Computed values

Formula  Space group  System  Functional  Remark  RPBE dissociative adsorption energy of CO$_2$ (adjacent fragments) [eV]
TmNi2Ge2  I4/mmm, No. 139  (103)-oriented surface  RPBE  on (103), C next to Ni, O to Ge and Tm  -1.44